Calculated properties

Compound; Symmetry; Theory; Remark; Result
tetragonal TiCd; P4/nmm, no. 129; LAK; -; unit cell volume (4 atoms) 80.27 Å³
tetragonal Fr2NiH4; I4/mmm, no. 139; HSE06; -; "unit-cell volume 344.9 Å³; number of atoms in the cell 14; volume per atom 24.63 Å³"
tetragonal Ta4GeSi7; P4mm, no. 99; r²SCAN; -; "cell volume (12 atoms) 176.3 Å³; volume per atom 14.69 Å³"
rhombohedral In8PN3As4; R3m, no. 160; PET-OMAD-S (machine-learned potential); -; "unit cell volume (hexagonal axes) 1089 Å³; number of formula units Z 3"
orthorhombic W2Ag; Cmmm, no. 65; r²SCAN; -; "unit cell volume 193.1 Å³; number of atoms in the cell 12"
massicot (PbO); -; SCAN+rVV10; -; "unit cell volume 151.7 Å³; number of formula units Z 4"
cubic LiBaLaTeO6; F-43m, no. 216; PBE; -; "cell volume (40 atoms) 524.8 Å³; volume per atom 13.12 Å³"
tetragonal WGe2; I4/mmm, no. 139; MACE-MPA-0 (machine-learned potential); -; "unit cell volume 92.92 Å³; number of formula units Z 2; volume per atom 15.49 Å³"
Heusler Ru2MnGe; -; r²SCAN; -; volume of the unit cell (Z = 4) 213.0 Å³
KMgSb; P4/nmm; PET-OMat-S (machine-learned potential); -; unit cell volume (6 atoms) 195.7 Å³
α-CsPbI3; Pm-3m, no. 221; vdW-DF2; -; "volume of the unit cell 273.5 Å³; number of atoms in the cell 5; volume per atom 54.70 Å³"
trigonal RbKHgSb; P-3m1, no. 164; MS-B86bl; -; "volume of the conventional unit cell 328.9 Å³; number of formula units Z 2"
half-Heusler ZrCoSb; F-43m; LDA; -; "unit-cell volume 213.4 Å³; number of atoms in the cell 12"
trigonal Sc2Ru3Sn; P-3m1, no. 164; r²SCAN; -; "conventional cell volume 97.38 Å³; number of formula units Z 1"
γ-K2CO3; -; r2SCANh; -; cell volume V (24 atoms) 370.8 Å³
tetragonal Nb2Mo5W; I4/mmm, no. 139; HSE06; -; "volume of the unit cell 255.3 Å³; number of formula units Z 2"
triclinic Au2I5Br; P1, no. 1; r2SCAN+rVV10; -; "unit-cell volume 288.2 Å³; number of atoms in the cell 8; volume per atom 36.02 Å³"
triclinic SnGeSi2O8; P-1, no. 2; rigid-ion Morse (force field); -; "unit cell volume 113.4 Å³; number of formula units Z 1"
orthorhombic K2CuF5; Pnma, no. 62; r²SCAN; -; "cell volume 455.0 Å³; number of formula units Z 4"
Sn3SiC; Ima2; PBEsol; -; cell volume V (Z = 4) 409.9 Å³
triclinic La27MgIr17; P1, no. 1; r²SCAN; -; cell volume V (45 atoms) 1220 Å³
TiMoS4; Cm; r2SCAN+D3(BJ); -; "conventional cell volume 218.3 Å³; number of formula units Z 2"
tetragonal SrGaAlS4; P4/nbm, no. 125; r2SCAN+D3(BJ)-ATM+SOC; -; volume of the conventional unit cell (Z = 2) 327.0 Å³
Tl2ZrBr6; R-3; r2SCAN+rVV10; -; "unit cell volume (hexagonal axes) 856.7 Å³; number of formula units Z 3"
InGa3Al2N6; C2; r²SCAN; -; unit cell volume (24 atoms) 279.7 Å³
monoclinic Cd2Hg2Se2STe; Pm, no. 6; PBEsol+D3(BJ); -; "unit cell volume 224.1 Å³; number of atoms in the cell 8"
tetragonal AgH4WNS4; I-4, no. 82; r2SCAN+D3(BJ); -; "unit cell volume 362.3 Å³; number of formula units Z 2"
TeI4; I41/amd; vdW-DF3-opt2; -; "unit cell volume 3277 Å³; number of atoms in the cell 80"
monoclinic Fe2Al3Ga; C2, no. 5; SevenNet-0 (machine-learned potential); -; "unit cell volume (12 atoms) 155.4 Å³; volume per atom 12.95 Å³"
tetragonal CaCuSnO4; I4mm, no. 107; PBE; -; "unit cell volume (Z = 2) 174.7 Å³; volume per atom 12.48 Å³"
CuInI4; I-4; N12; doubtful: it relaxed to a cell whose proportions differ from the given one's by over 8%; "conventional cell volume 549.3 Å³; number of formula units Z 2"
PdCoO2 delafossite; -; optB88-vdW; -; "cell volume (hexagonal axes) 126.7 Å³; number of formula units Z 3"